DFT results

At the MACE-MPA-0 (machine-learned potential) level, orthorhombic HfZr2TiO8 (C222, orthorhombic) shows a volume of the conventional unit cell of 336.4 Å³ and a number of atoms in the cell of 24.

At the PBEsol level, orthorhombic Mg4TeS3 (Amm2, orthorhombic) shows a volume of the conventional unit cell of 413.3 Å³ and a number of atoms in the cell of 16.

At the r2SCAN level, Zn3Ti2N4 (Pmc21) shows a volume of the conventional unit cell (18 atoms) of 232.9 Å³ and a volume per atom of 12.94 Å³.

According to MACE-MPA-0 (machine-learned potential), AuCu (Pm-3m) has a volume of the conventional unit cell of 30.25 Å³, a number of atoms in the cell of 2 and a volume per atom of 15.12 Å³.

At the PBEsol level, Cs4IrS3O (P1) (remark: not the ground state) shows a volume of the conventional unit cell (9 atoms) of 279.9 Å³.

According to PBE+D3(BJ), monoclinic Zr2Se3S (Cm, monoclinic) has a volume of the conventional unit cell of 283.6 Å³, a number of formula units Z of 2 and a volume per atom of 23.63 Å³.

According to r²SCAN+rVV10, tetragonal SrCaMg (P4/nmm, tetragonal) has a volume of the conventional unit cell of 233.5 Å³ and a number of atoms in the cell of 6.

At the r2SCAN level, hexagonal Na3RhAu2Sn3 (P-62m, hexagonal) shows a volume of the conventional unit cell (9 atoms) of 191.3 Å³.

According to r²SCAN+rVV10, orthorhombic KCaBi (Pnma, orthorhombic) has a volume of the conventional unit cell of 446.6 Å³ and a number of formula units Z of 4.

According to PBEsol, Bh CoPt (P-6m2) has a volume of the conventional unit cell of 26.14 Å³ and a number of formula units Z of 1.

At the PBE level, orthorhombic LaMgNi (Pnma, orthorhombic) shows a volume of the conventional unit cell of 268.8 Å³ and a number of atoms in the cell of 12.

At the r2SCAN level, cubic TiNi10B3 (Fm-3m, cubic) shows a volume of the conventional unit cell of 1111 Å³, a number of formula units Z of 8 and a volume per atom of 9.920 Å³.